PBE+U gives the rubidium iron cobalt fluoride Rb₂FeCoF₆ [#225] (remark: another spin order may be lower) a total magnetic moment of 7.0 μB/formula unit. DFT-r2SCAN gives the strontium mercury arsenide Sr₂HgAs₂ [#72] a total magnetic moment of 0.00 μB/formula unit. DFT-r2SCAN gives the sodium thallium yttrium oxide Na₂TlYO₄ [#10] a total magnetic moment of 0.00 μB/formula unit. rev-vdW-DF2 predicts that NOBr (nitrosyl bromide) [#14] has a total magnetic moment of 0.00 μB/formula unit.